DFT results

HSE06 gives ScAgNiGa (P-3m1) (remark: doubtful: it includes the strain energy of another functional's geometry) a formation enthalpy of -0.43 eV per atom. r²SCAN+rVV10 predicts that Fr$_2$RbNbTe$_4$ (I$\bar{4}$2m, No. 121) has a formation enthalpy of -0.94 eV per atom. r²SCAN predicts that Hf2PtN (Cmcm) has a formation enthalpy of -1.45 eV per atom. PBEsol gives Po2Te3 (R-3m) a formation enthalpy of 0.00 eV per atom. r²SCAN predicts that K$_3$NaOs$_2$O$_8$ (P$\bar{3}$m1, No. 164) has a formation enthalpy of -1.50 eV per atom. r²SCAN+rVV10 gives TlSe$_3$ (Aea2, No. 41) a formation enthalpy of -0.11 eV per atom. PBEsol predicts that SrBi$_2$Te$_4$ (R$\bar{3}$m, No. 166) has a formation enthalpy of -0.62 eV per atom. r²SCAN gives Ba6MgZn2In3 (Immm) a formation enthalpy of -0.34 eV per atom. r²SCAN gives Hf$_4$Mn$_3$Rh (P2/m, No. 10) a formation enthalpy of -0.24 eV per atom. r²SCAN predicts that BaIn$_2$ZrSe$_6$ (P2$_1$/c, No. 14) has a formation enthalpy of -1.31 eV per atom. r²SCAN+rVV10 predicts that SnC$_2$N$_2$O$_2$ (P$\bar{1}$, No. 2) has a formation enthalpy of -0.54 eV per atom. r²SCAN gives SrScBS$_4$ (P2$_1$/m, No. 11) a formation enthalpy of -1.63 eV per atom. PBEsol predicts that Nb$_2$GeSi$_2$As (P4mm, No. 99) has a formation enthalpy of -0.59 eV per atom. PBEsol gives La2NiBi6 (P-4m2) a formation enthalpy of -0.48 eV per atom. PBEsol+SOC predicts that LiThNSe (R$\bar{3}$m, No. 166) (remark: doubtful: it includes the strain energy of another functional's geometry) has a formation enthalpy of -1.70 eV per atom. rev-vdW-DF2 gives Nb$_3$MoSe$_2$Te$_6$ (P3m1, No. 156) a formation enthalpy of -0.49 eV per atom. mBEEF gives KRbH$_2$F$_4$ (I422, No. 97) a formation enthalpy of -2.40 eV per atom. r²SCAN gives Mg$_2$Rh$_4$AlSn (P4/mmm, No. 123) a formation enthalpy of -0.79 eV per atom. r²SCAN gives Zn$_2$TiON$_2$ (Cmc2$_1$, No. 36) a formation enthalpy of -1.24 eV per atom. r²SCAN predicts that Hf2ZrNiPd3As4 (Pm) has a formation enthalpy of -0.85 eV per atom. SevenNet-0 (machine-learned potential) gives Co$_2$Ga$_2$Ge (P$\bar{3}$m1, No. 164) a formation enthalpy of -0.30 eV per atom. PBEsol predicts that Sr$_2$ZrTiO$_6$ (P2$_1$/c, No. 14) has a formation enthalpy of -3.30 eV per atom. r²SCAN+U predicts that Na3MnCl6 (P21/c) has a formation enthalpy of -1.74 eV per atom. r²SCAN predicts that Zn6Se4TeS (C222) has a formation enthalpy of -0.80 eV per atom.